DFT (LDA) predicts that ZnWO4 [P2/c] has a volume of the conventional unit cell of 127.5 Å³ and a number of atoms in the cell of 12. DFT-PBEsol predicts that CaLaCoNi [Amm2] has a volume of the unit cell of 168.1 Å³ and a number of atoms in the cell of 8. SevenNet-l3i5 (machine-learned potential) predicts that PdNi2Al3 [#123] has a cell volume V of 77.34 Å³ and a number of formula units Z of 1. MACE-MPA-0 (machine-learned potential) predicts that Mo3Mn3Ir3Si2Ge [Imm2] has a conventional cell volume (Z = 2) of 328.6 Å³ and a volume per atom of 13.69 Å³. DFT-r2SCAN predicts that Cd2HfO4 [#55] has a unit cell volume (Z = 2) of 181.0 Å³ and a volume per atom of 12.93 Å³. DFT (LDA) predicts that InAlO3 [#155] has a unit cell volume (hexagonal axes) of 311.1 Å³, a number of atoms in the cell of 30 and a volume per atom of 10.37 Å³. DFT-r2SCAN gives Y3Ru2Ge4 [#12] a unit-cell volume of 355.8 Å³, a number of formula units Z of 2 and a volume per atom of 19.76 Å³. DFT-PBEsol predicts that Pd3Se [#63] has a unit-cell volume of 254.0 Å³ and a number of formula units Z of 4. r²SCAN+rVV10 predicts that Rb4Pr3NpS8 [#166] has a volume of the conventional unit cell (hexagonal axes) of 1408 Å³ and a number of formula units Z of 3. DFT-r2SCAN gives Au3In3S3TeSe2 [#8] (remark: doubtful: this method may have relaxed the cell to another structure than the given one) a unit cell volume of 673.5 Å³ and a number of formula units Z of 2. MACE-MPA-0 (machine-learned potential) gives Zr3Sc3Ru2Pt4 [I4/mmm] a unit cell volume of 434.0 Å³, a number of formula units Z of 2 and a volume per atom of 18.08 Å³. vdW-DF3-opt2 gives HfTi2Hg3 [#123] a cell volume (6 atoms) of 114.8 Å³ and a volume per atom of 19.13 Å³.